Simulation summary

At the r2SCAN level, CaCo₅Ge₃ (Cmcm, orthorhombic) shows a resistivity times mean free path along worst axis of 38.0 ×10⁻¹⁶ Ω m² and a spin polarisation of current of 58 %. According to r2SCAN, ordered BaPt₃Sn₀.₅Si₀.₅ (C2/m, monoclinic) has a resistivity times mean free path along worst axis of 41.1 ×10⁻¹⁶ Ω m². At the r2SCAN level, DyIr₂B₂ (Fddd, orthorhombic) shows a resistivity times mean free path along worst axis of 21.2 ×10⁻¹⁶ Ω m². According to r2SCAN, La8N5 (C2/m) has a resistivity times mean free path along worst axis of 49.8 ×10⁻¹⁶ Ω m². According to r2SCAN, SrIr3Cu2 (P6/mmm) has a resistivity times mean free path along worst axis of 38.5 ×10⁻¹⁶ Ω m². At the r2SCAN level, Ca₂Rh₃GaGe₄ (P4̄m2, tetragonal) shows a resistivity times mean free path along worst axis of 34.0 ×10⁻¹⁶ Ω m². According to r2SCAN+rVV10, BaAg₂GaTe₄ (I4̄2m, tetragonal) has a resistivity times mean free path along worst axis of 74.5 ×10⁻¹⁶ Ω m². According to r2SCAN, ZrTiN (Pmmn, orthorhombic) has a resistivity times mean free path along worst axis of 19.9 ×10⁻¹⁶ Ω m². According to r2SCAN, Sc₃Cu₂Al₇ (R3̄m, rhombohedral) has a resistivity times mean free path along worst axis of 21.1 ×10⁻¹⁶ Ω m². At the r2SCAN+rVV10 level, Ba₄Cu (Cmce, orthorhombic) shows a resistivity times mean free path along worst axis of 72.9 ×10⁻¹⁶ Ω m². At the r2SCAN level, Ca₂AgZn₂ (C2/c, monoclinic) shows a resistivity times mean free path along worst axis of 17.6 ×10⁻¹⁶ Ω m². At the r2SCAN level, NbNiSi₂ (P4/nmm, tetragonal) shows a resistivity times mean free path along worst axis of 50.2 ×10⁻¹⁶ Ω m². At the r2SCAN level, ScMnPt₂ (Pmmm, orthorhombic) shows a resistivity times mean free path along worst axis of 36.0 ×10⁻¹⁶ Ω m². At the r2SCAN level, Hf₃Cu₂Al₇ (R3̄m, rhombohedral) shows a resistivity times mean free path along worst axis of 27.4 ×10⁻¹⁶ Ω m². At the r2SCAN level, Sc₃TaNb₂C₆ (C2/m, monoclinic) shows a resistivity times mean free path along worst axis of 29.6 ×10⁻¹⁶ Ω m². According to r2SCAN+rVV10, LaAcTh₂As₄ (P2/m, monoclinic) has a resistivity times mean free path along worst axis of 22.5 ×10⁻¹⁶ Ω m².